crystal  space group  method  heat capacity at constant pressure at 300 K (r2SCAN+U) [J/(mol K)]
Ni2TiO4  Fd-3m  r2SCAN+U, quasi-harmonic to first order, at constant pressure, with the electrons' part, if any  134.4
Pt2TiO6  Pnnm  r2SCAN+U, quasi-harmonic to first order, at constant pressure, with the electrons' part, if any  162.0
Li2CrO3  C2/m  r2SCAN+U, quasi-harmonic to first order, at constant pressure, with the electrons' part, if any  114.0
Cu3MgV4O14  P1  r2SCAN+U+rVV10, quasi-harmonic to first order, at constant pressure, with the electrons' part, if any  403
Mg3NiO4  Pm-3m  r2SCAN+U, quasi-harmonic to first order, at constant pressure, with the electrons' part, if any  153.6
Pr2NiMnO6 double perovskite  -  r2SCAN+U, quasi-harmonic to first order, at constant pressure, with the electrons' part, if any  199
HfVO4  C2/m  r2SCAN+U, quasi-harmonic to first order, at constant pressure, with the electrons' part, if any  112.2
Pb2MoO4  P-421c  r2SCAN+U, quasi-harmonic to first order, at constant pressure, with the electrons' part, if any  145.6
CaMn4O5  I-4  r2SCAN+U, quasi-harmonic to first order, at constant pressure, with the electrons' part, if any  206
K3CuO2  P41212  r2SCAN+U, quasi-harmonic to first order, at constant pressure, with the electrons' part, if any  140.4
Y4NiMn3O12  P-1  r2SCAN+U, quasi-harmonic to first order, at constant pressure, with the electrons' part, if any  396
hexagonal FeInO3  P63/mmc  r2SCAN+U, quasi-harmonic to first order, at constant pressure, with the electrons' part, if any  98.5
Ca2MnTiO6  P21/c  r2SCAN+U, quasi-harmonic to first order, at constant pressure, with the electrons' part, if any  195
BaV10O17  C2/c  r2SCAN+U, quasi-harmonic to first order, at constant pressure, with the electrons' part, if any  529
Er2Mo2O7  I41/a  r2SCAN+U, quasi-harmonic to first order, at constant pressure, with the electrons' part, if any  220
Cs3NiO3  P21/c  r2SCAN+U, quasi-harmonic to first order, at constant pressure, with the electrons' part, if any  160.3
CuMn3Br8  C2/m  r2SCAN+U+rVV10, quasi-harmonic to first order, at constant pressure, with the electrons' part, if any  295
CaLaCrTiO6  Pc  r2SCAN+U, quasi-harmonic to first order, at constant pressure, with the electrons' part, if any  198
ZnNi9O10  P-1  r2SCAN+U, quasi-harmonic to first order, at constant pressure, with the electrons' part, if any  414
double perovskite Ca2NiWO6  -  r2SCAN+U, quasi-harmonic to first order, at constant pressure, with the electrons' part, if any  197
Bi2CuO4  P4/ncc  r2SCAN+U, quasi-harmonic to first order, at constant pressure, with the electrons' part, if any  145.6
LiMoO2  R-3m  r2SCAN+U, quasi-harmonic to first order, at constant pressure, with the electrons' part, if any  80.4
MnSiF6  R-3  r2SCAN+U, quasi-harmonic to first order, at constant pressure, with the electrons' part, if any  153.6
SmVO4  P21/c  r2SCAN+U, quasi-harmonic to first order, at constant pressure, with the electrons' part, if any  112.2
FeOF  P42/m  r2SCAN+U, quasi-harmonic to first order, at constant pressure, with the electrons' part, if any  60.0
Mo2Si2O7  P21/c  r2SCAN+U, quasi-harmonic to first order, at constant pressure, with the electrons' part, if any  184
Mg2Ni2Ta2O9  P-3c1  r2SCAN+U, quasi-harmonic to first order, at constant pressure, with the electrons' part, if any  286
CuB4O7  Cmcm  r2SCAN+U, quasi-harmonic to first order, at constant pressure, with the electrons' part, if any  150
FeAlTiO5  Cmc21  r2SCAN+U, quasi-harmonic to first order, at constant pressure, with the electrons' part, if any  144.8